Calculated properties

Crystal, Symmetry, Theory, Result
monoclinic CsAlBP2O8(OH), P21/c, DFT-r2SCAN, mh at 2° to [001] 4.4 m_e; hole effective mass along b 35 m_e
Na3PaV2Te6, C2/m, r²SCAN+rVV10, mh at 3° to [001] 6.1 m_e; m* of holes at 3° from the normal to (100) 12 m_e; hole effective mass along b 19 m_e
C11H11NO3S2, P-1, r²SCAN+rVV10, m* of holes at 26° from the normal to (100) 12 m_e; hole mass along an axis tilted 15° from [111] 31 m_e
tetragonal gold indium aluminum telluride Au2InAlTe4, I-4, r²SCAN+rVV10, in-plane (ab) hole effective mass 0.49 m_e; hole effective mass along c 0.36 m_e
orthorhombic RbInOSe, Pmc21, r²SCAN+rVV10, hole effective mass along c 0.66 m_e; mh* (∥ a) 2.9 m_e; hole effective mass along b 24 m_e
trigonal cesium nickel sulfide CsNi2S3, P-3m1, DFT-r2SCAN, in-plane (ab) hole effective mass 12 m_e
monoclinic CaIrF6·2H2O, P21/c, DFT-r2SCAN, mh* (∥ a) 6.2 m_e; hole effective mass along b 14 m_e
rhombohedral sodium hexafluorobismuthate, R-3, DFT-r2SCAN, in-plane (ab) hole effective mass 28 m_e